DFT results

BeF2 (I41/a)
functional: r²SCAN, harmonic, at constant volume
harmonic vibrational heat capacity at 298 K calculated with r2SCAN: 49.5 J/(mol K)
experimental value: BeF2 (phase not stated): heat capacity = 51.8 J/(mol K) (298 K)